Cs2Tl2V2O7 (space group P-3m1) was studied in HSE06, where its calculated minimum direct energy gap equals 3.47 eV.
Within HSE06, GaIr3Se5 (space group Pmn21) is found to have a calculated minimum direct energy gap of 0.76 eV.
Within HSE06, TlTaF6 (space group R-3) is found to have a calculated minimum direct energy gap of 5.97 eV.
Within HSEsol, Rb2PtS2 (space group Immm) is found to have a calculated minimum direct energy gap of 3.02 eV, a calculated band gap in the presence of spin-orbit coupling of 2.39 eV, a calculated density of 5.60 g cm⁻³ and an energy above the lowest-energy combination of other phases of -97 meV atom⁻¹.
α-MnTe (space group P63/mmc) was studied in HSE06, where its calculated minimum direct energy gap equals 2.14 eV. Measurements on it find a smallest direct gap of 1.3 eV (NiAs type, approximate).
Within r2SCAN, Ca2ScAsO6 (space group R-3) is found to have a calculated minimum direct energy gap of 4.26 eV.
Within r²SCANh, TlF (space group P63/mmc) is found to have a calculated minimum direct energy gap of 3.03 eV, a calculated density of 8.66 g cm⁻³ and an energy above the lowest-energy combination of other phases of 72 meV atom⁻¹. When TlF (Pbcm) is measured, the density is 8.23 g/cm³ (277 K).
Within r²SCAN+rVV10, Al2O2ClF (space group P21/m) is found to have a calculated minimum direct energy gap of 5.90 eV.
Within r²SCAN+U, NiAlF6 (space group R-3) is found to have a calculated minimum direct energy gap of 1.67 eV.
KNiCl3 (space group R-3) was studied in r2SCAN, where its calculated minimum direct energy gap equals 2.70 eV.
SrLu2Al2O7 (space group Cmcm) was studied in r²SCANh, where its calculated minimum direct energy gap equals 6.40 eV and its calculated density equals 7.70 g cm⁻³.
Within HSE06, KTlTe (space group P63/mmc) is found to have a calculated minimum direct energy gap of 1.93 eV.